RbThBS4 (space group P21/m) was studied in r2SCAN shifted to the HSE06 gap, where its lowest photon energy with direct absorption coefficient α_dir ≥ 1 μm⁻¹ equals 3.43 eV, its computed E_onset − Eg equals 0.24 eV, its lowest photon energy with direct absorption coefficient α_dir ≥ 10 μm⁻¹ equals 3.90 eV, its direct contribution to the absorption coefficient at 589 nm equals 0.00 per μm and its ideal solar cell efficiency η (thickness L = 0.5 μm, direct absorption) equals 1.3 %. Within DFT (LDA), tetragonal MnAg₂Sr₂O₂Se₂ (space group #139) is found to have a magnetic moment of 0.48 μB/atom. The (01-11) surface of CaGaGeH (space group P3m1) was studied in DFT (r2SCAN) (remark: may be polar), where its surface energy equals 0.98 J/m^2. C2H6O6Zn (space group P21/c) was studied in r2SCAN+SOC, where its r2SCAN Eg w/ SOC equals 4.98 eV. In experiments on CsPbBr3 (Pnma), the bulk modulus is 15.5 GPa. orthorhombic CsPbBr3 (space group Pnma) was studied in DFT (r2SCAN), where its incompressibility equals 19 GPa. Within DFT (PBEsol), the neutral V_N defect in rhombohedral NbHfN₂ (space group #166) is found to have a vacancy-induced change in total magnetic moment of 0.00 Bohr magnetons. rhombohedral CsIF₆ (space group #148) ((101̄0) in-plane biaxial strain of +1%) was studied in vdW-DF3-opt2, where its strain energy equals 0.186 meV atom⁻¹ and its mean in-plane normal stress in the tension-positive convention equals 0.345 GPa. trigonal Ni₂LaSrP₂ (space group #164) was studied in DFT (r2SCAN), where its spectral position of the reflectivity minimum equals 490 nm and its R_min at the reflectivity dip equals 26 %. orthorhombic HgCa₂F₆ (space group #71) ((001) in-plane biaxial strain of +2.4%) was studied in DD-RSH-CAM, where its computed lowest direct band-gap energy E_dir equals 8.756 eV. Within DFT (r2SCAN), Au2O(SeO3)2 (space group Pba2) (remark: signs depend on the cell's orientation) is found to have a SHG coefficient d32 of 3.78 pm/V, a SHG coefficient d31 of 3.32 pm/V and a SHG coefficient d33 of 1.36 pm/V. tetragonal Ga₂ZnCo₂ (space group #127) was studied in DFT (r2SCAN), where its magnitude of e²qQ/h at the Zn site equals 27.5 MHz, its Zn NQR frequency ν_NQR (highest line) equals 8.26 MHz, its EFG Vzz (Ga) equals 4.47 ×10²¹ V/m², its ηQ(Ga) equals 0.47, its magnitude of e²qQ/h at the Ga site equals 18.5 MHz and its Ga NQR frequency ν_NQR (highest line) equals 9.57 MHz. Within r2SCAN+rVV10 shifted to the HSE06 gap, orthorhombic ScTeBr (space group #59) is found to have a computed E_onset − Eg of 0.54 eV, a lowest photon energy with direct absorption coefficient α_dir ≥ 10 μm⁻¹ of 2.60 eV, a direct contribution to the absorption coefficient at 589 nm of 6.9 per μm and an ideal solar cell efficiency η (thickness L = 0.5 μm, direct absorption) of 17.9 %. hexagonal Nb₂SrO₆ (space group #193) was studied in r2SCAN shifted to the HSE06 gap, where its lowest photon energy with direct absorption coefficient α_dir ≥ 1 μm⁻¹ equals 5.38 eV, its computed E_onset − Eg equals 0.15 eV, its lowest photon energy with direct absorption coefficient α_dir ≥ 10 μm⁻¹ equals 5.46 eV, its direct contribution to the absorption coefficient at 589 nm equals 0.00 per μm and its ideal solar cell efficiency η (thickness L = 0.5 μm, direct absorption) equals 0.0 %. Within r2SCAN+SOC, orthorhombic AuCa₂ (space group #64) (-0.5% uniaxial strain parallel to [100]) is found to have an atomic volume of 34.0 Å³/atom. tetragonal Pd₄Mn (space group #87) was studied in r2SCAN, at 300 K with vibrations, where its equilibrium volume at 300 K (r2SCAN + phonons) equals 15.09 Å³/atom. The (011̄5) surface of rhombohedral Nb₂O₃F₃ (space group #166) was studied in DFT (r2SCAN), where its workfunction equals 4.83 eV. Within DFT (r2SCAN), the (001) surface of orthorhombic CuCaSrGeSi₂ (space group #69) (outermost layer a half layer of Ca, subsurface Ge) is found to have a surface energy of 1.24 J/m^2. monoclinic OsEu₂CaO₆ (space group #14) was studied in DFT (r2SCAN), where its closest Os–O contact distance equals 1.97 Å, its closest Ca–O contact distance equals 2.27 Å and its closest Eu–O contact distance equals 2.36 Å. Within PBE0, F on O's site next to P on Si's site in HfSiO4 (space group I41/amd) is found to have a binding energy (positive = bound) for (F_O-P_Si)[2+] from F_O[+] + P_Si[+] of -1.22 eV. Electrons in the conduction band of orthorhombic WBi₂O₆ (space group #36) was studied in r2SCAN+SOC, where its Seebeck coefficient at 300 K and a carrier concentration of 1e+18 cm⁻³ equals -536 μV K⁻¹, its Seebeck coefficient at 300 K and a carrier concentration of 1e+19 cm⁻³ equals -338 μV K⁻¹, its Seebeck coefficient at 300 K and a carrier concentration of 1e+20 cm⁻³ equals -144 μV K⁻¹ and its Seebeck coefficient at 300 K and a carrier concentration of 1e+21 cm⁻³ equals -31 μV K⁻¹. Within r2SCAN+SOC, the Ag_Pt defect (next to 1 Al, 7 Pt and 4 Zn) in orthorhombic AlZn₂Pt₅ (space group #55) (sublattice concentration 1/20) is found to have a near-Fermi-level density of states (DOS, window half-width ≈ 0.4 eV) of 0.315 states/eV per atom. Within DFT (r2SCAN), monoclinic Au₃Pd₄ (space group #12) is found to have an average Bader charge of Pd of 0.04 e and an average Bader charge of Au of -0.06 e. Within DFT (r2SCAN), tetragonal Pt₄MoV (space group #123) is found to have a V-3d N(EF) per eV per V atom of 1.27, a Mo-4d N(EF) per eV per Mo atom of 0.74 and a Pt-5d N(EF) per eV per Pt atom of 0.35. Within DFT (r2SCAN), the (010) surface of monoclinic ZnCu₂GeS₄ (space group #7) is found to have a VBM depth below vacuum of 5.18 eV. Within hybrid DFT (HSE06), I-42d CuInSe2(110) on F-43m BeTe(110) (remark: this method missed its lab check) is found to have an Ec(film) - Ec(substrate) of -1.83 eV. Within LC-ωPBE, trigonal PtSnZrS₆ (space group #156) is found to have a computed energy gap of 5.80 eV. Within r2SCAN+rVV10, tetragonal Pd₄S(100) deposited on orthorhombic FeAl₃Si₂(001) is found to have a work of interfacial separation of 4.80 J/m^2, a shortest distance across the interface of 2.28 Å and a contact potential of 0.40 eV. triclinic HfS₂Br₂ (space group #2) was studied in r2SCAN+rVV10, where its density-of-states mass md* for holes equals 3.8 m_e, its valence band effective density of states Nv at 300 K equals 1.9e+20 cm⁻³ and its splitting of the top two valence bands equals 0.47 eV. monoclinic Pu₂SrRb₃O₉ (space group #8) was studied in DFT (r2SCAN), where its effective electron mass in the b direction equals 3.7 m_e and its me* along a equals 17 m_e. Cs3LaY2S6 (space group C2/m) (at 300 K) was studied in r2SCAN+rVV10, where its frequency ω at which the normalized cumulative κL reaches 50% equals 40 1/cm and its frequency ω at which the normalized cumulative κL reaches 90% equals 123 1/cm. Ti4Mo (space group C2/m) was studied in DFT (PBEsol), where its lowest q = 0 optical phonon frequency ν_opt (minus sign if imaginary) equals 118.3 1/cm. Within r2SCAN+rVV10, monoclinic Bi₂LaCs₃S₆ (space group #12) is found to have a closest Bi–S contact distance of 2.86 Å, a closest La–S contact distance of 2.90 Å and a closest Cs–S contact distance of 3.45 Å.